r²SCAN+rVV10 gives Cu3CdAs4 [I-42m] a net magnetization of 0.00 μB per atom.

DFT (r2SCAN) gives Pd4AlGe3 (palladium aluminum germanide) [Cm, no. 8] a net magnetization of 0.00 μB per atom.

DFT (r2SCAN) predicts that Ge2C [Cmmm, no. 65] has a net magnetization of 0.00 μB per atom.

DFT (r2SCAN) gives MnRh4Zn2Ge [P4/mmm] a net magnetization of 0.00 μB per atom.